First-principles data

Crystal	Space group	System	Method	Result
Sn0.738Hf0.262O2	P42/mnm	random alloy	HSE06 hybrid DFT	theoretical band gap with spin-orbit coupling 3.61 eV; theoretical gap bowing -0.21 eV
monoclinic La3Pt2Si4	C2/m, no. 12	-	r2SCAN meta-GGA	theoretical band gap with spin-orbit coupling 0.00 eV
tetragonal In2PtRh	P4/mmm, no. 123	-	r2SCAN meta-GGA	theoretical band gap with spin-orbit coupling 0.00 eV
NiPtS4	C2/m	-	HSE06 hybrid DFT	theoretical band gap with spin-orbit coupling 0.00 eV
cubic CPuRu3	Pm-3m, no. 221	-	r2SCAN meta-GGA	theoretical band gap with spin-orbit coupling 0.00 eV
monoclinic Ca2GaNSn	P21/m, no. 11	-	HSE06 hybrid DFT	theoretical band gap with spin-orbit coupling 0.00 eV
CeMnIrSi2	I-4m2	-	r2SCAN meta-GGA	theoretical band gap with spin-orbit coupling 0.00 eV
MgBi0.214Ta1.786O6	P42/mnm, no. 136	configurationally random alloy	HSE06 hybrid DFT	theoretical band gap with spin-orbit coupling 3.15 eV